First-principles data

Compound & Space group & Theory & Unit cell volume (10 atoms) [Å³] \\
\hline
hexagonal Ti2B2C & P6_3/mmc & r2SCAN & 91.90 \\